DFT results

| compound | space group | theory | result |
|---|---|---|---|
| cubic Rb2NaBeF6 | No. 225 | DFT-r2SCAN | volume of the unit cell 543.4 Å³; number of formula units Z 4; volume per atom 13.58 Å³ |
| rhombohedral CdMg2S2Se | No. 160 | PET-OMAD-S (machine-learned potential) | volume of the unit cell (hexagonal axes) 438.9 Å³; number of atoms in the cell 18 |